{"compound": "TaRuAs", "space_group": "Pnma", "method": "r2SCAN meta-GGA", "unit cell volume (Z = 4) [Å³]": 182.0}